Simulation summary

When Ag3SeF in R3 is calculated with GGA-PBEsol, the bulk modulus is 50 GPa.